Computed values

Calculations on Gd2IrO6 (space group P212121) with r2SCAN yield a specific heat c_v at 298 K of 0.291 J/g·K.
With r2SCAN, we obtain for La2O3Y (space group No. 164) a line resistivity at 8 nm linewidth and 300 K (square cross-section, r2SCAN with any spin-orbit coupling correction) of 62.7 μΩ cm, a τ_Drude (300 K, r2SCAN, SOC-corrected where applicable) of 4.5 fs, a Ziman resistivity ρ_e-ph at T = 77 K (r²SCAN plus SOC correction, if any) of 7.52 μΩ cm, a plasma frequency ω_p (r²SCAN, with any spin-orbit correction) of 4.69 eV, a d ln ρ_e-ph/dT at T = 300 K (r2SCAN, SOC-corrected where applicable) of 0.374 % per K and an electrical resistivity anisotropy ratio (max/min) of 1.03.
With HSE06+SOC, we obtain for holes in vacancy-ordered double perovskite Rb2TeBr6 (space group Fm-3m) a Seebeck coefficient (1e+18 cm⁻³ doping, 900 K) of 750 μV/K, a Seebeck coefficient (1e+19 cm⁻³ doping, 900 K) of 552 μV/K, a Seebeck coefficient (1e+20 cm⁻³ doping, 900 K) of 353 μV/K and a Seebeck coefficient (1e+21 cm⁻³ doping, 900 K) of 147 μV/K.
With r2SCAN, we obtain for the (11-20) facet of BaO6PdSb (space group No. 149) (slab thickness = 7.9 Å) a surface energy σ of 1.13 J/m2.
Calculations on F8Hg2MgPb (space group No. 10) with r2SCAN yield a splitting of the top two valence bands of 0.48 eV.
Calculations on a cubic ZrN (100)/orthorhombic Ca2SnO4 (101) Schottky contact with r2SCAN+rVV10 with HSE06 band edges (remark: this method failed a lab check: a barrier's change between two metals on one substrate) yield a Schottky barrier height for electrons of 0.909 eV and a Schottky barrier height for holes of 3.57 eV.
With r2SCAN, we obtain for AgGa7 (space group No. 225) a shear modulus of 9.4 GPa, a Young's modulus E of 27.0 GPa, a Poisson's ratio of 0.43, a calculated density of 7.04 g/cm^3, a K of 65.3 GPa and a universal anisotropy index A^U of 0.04.
Calculations on Co4BP3 (space group Pm) with r2SCAN yield a d_NN(Co–B) of 2.07 Å and a d_NN(Co–P) of 2.15 Å.
With r2SCAN+rVV10, we obtain for Ba2CrTe3 (space group No. 62) a size of the spin moment per chromium atom with spin-orbit interaction included of 3.66 μB and a total spin magnetic moment with spin-orbit coupling of 4.02 μB per formula unit.
Calculations on Fm-3m PtIn2(110) on Pm-3m LaAlO3(110) with r2SCAN+rVV10 with HSE06 band edges (remark: this method failed a lab check: a barrier's change between two metals on one substrate) yield a Schottky barrier height for electrons of 1.30 eV and a Schottky barrier height for holes of 3.57 eV.
Calculations on TiGaAl2 (space group P4/mmm) with r2SCAN yield a calculated density of 4.66 g/cm^3, an energy relative to competing phases of 48 meV/atom, a cohesive energy E_c of 4.07 eV/atom and an electronic DOS g(E_F) of 0.56 per eV per atom.
Calculations on Al8Sc3Ti (space group No. 160) with r2SCAN yield a C11 of 212 GPa, a C12 of 41.8 GPa, a C13 of 44.9 GPa, a C33 of 204 GPa, a C44 of 88.5 GPa and a C14 of 4.7 GPa.
With r2SCAN+rVV10, we obtain for KOsP (space group P4/nmm) a theoretical SOC-corrected band gap of 0.00 eV.
Calculations on electrons in TeOF2 (space group P21) with HSE06+SOC yield a peak τ-scaled power factor σS²/τ at 300 K of 5.7 ×10¹⁰ W/(m K² s), a peak τ-scaled power factor σS²/τ at 600 K of 12 ×10¹⁰ W/(m K² s) and a peak τ-scaled power factor σS²/τ at 900 K of 17 ×10¹⁰ W/(m K² s).
With PBEsol+DMFT at 600 K with a fixed double counting, paramagnetic, we obtain for Co3Cu8Ni2 (space group No. 166) (double counting: fixed, bands: pbesol, kelvin: 600) a DMFT bandgap E_g in the PM phase of 0.0 eV, a m*/m_DFT from DMFT of 2.40, a DMFT Sommerfeld coefficient per mole of formula units of 127.5 mJ/(mol K²), a max. long-lived local moment m_z (DMFT, PM phase) of 1.06 μB and a maximum DMFT instantaneous local moment √⟨m_z²⟩ of 1.71 μB.
Calculations on Ba2ScAg3Sb4 (space group P-4m2) with r2SCAN+rVV10 yield a formation energy per atom of -0.70 eV/atom.
With r2SCAN+rVV10, we obtain for BaBi2Pt2 (space group No. 11) a lightness in the CIE L*a*b* color space of 72, a CIELAB a* of 4, a b* value of 4 and a C*_ab of 6.
Calculations on C6H6N2O4 (space group No. 7) with r2SCAN+rVV10 yield an energy above the hull (EAH) of 148 meV/atom, a cohesive energy E_c of 5.06 eV/atom and a calculated density of 1.78 g/cm^3.
With r2SCAN+rVV10, we obtain for hexagonal ScB2 (10-11) on cubic LaNi2 (111) a shortest film–substrate distance of 2.05 Å and a contact potential difference Φ(ScB2) − Φ(LaNi2) of 0.45 eV.
Calculations on C15H15N3O5S (space group P-1) with r2SCAN+rVV10 yield a number of 2p electrons per nitrogen atom in filled states of 3.7, a mean energy of the filled nitrogen 2p states measured from the valence band edge of -6.45 eV, a number of 3p electrons per sulfur atom in filled states of 1.5 and a mean energy of the filled sulfur 3p states measured from the valence band edge of -6.72 eV.
With r2SCAN+rVV10 with HSE06 band edges, we obtain for Fm-3m TaN(100) on I4/mcm TlInTe2(211) (remark: this method failed a lab check: a barrier's change between two metals on one substrate) a Schottky barrier height for electrons of 0.0548 eV and a Schottky barrier height for holes of 0.858 eV.
With r2SCAN+rVV10, we obtain for cubic BiRb3 (space group No. 225) a Pugh's ratio B/G of 1.92, a P-wave velocity V_P of 2.20 km/s, a S-wave velocity V_S of 1.22 km/s, a mean sound speed of 1.36 km/s, a Θ_D of 114 K and a κ_min of 0.21 W m-1 K-1.
With HSE06, we obtain for As2F12Ra (space group No. 1) a theoretical E_g of 8.01 eV.
Calculations on C4H10Cl2FeN2 (space group C2/c) with r2SCAN+rVV10 yield a C46 of 1.6 GPa.